DFT results

arsenopyrite (FeAsS) was studied in PBE, where its volume of the unit cell equals 173.4 Å³ and its number of atoms in the cell equals 12. Within r²SCAN+rVV10, orthorhombic LaYO3 in Pnma is found to have a volume of the unit cell of 302.8 Å³, a number of atoms in the cell of 20 and a volume per atom of 15.14 Å³. Within TPSS, CsHS3 in P21 is found to have a volume of the unit cell (10 atoms) of 315.6 Å³ and a volume per atom of 31.56 Å³. Within BEEF-vdW, Ba₂YInSe₅ in Cmc2₁, #36 is found to have a volume of the unit cell (36 atoms) of 1129 Å³ and a volume per atom of 31.37 Å³.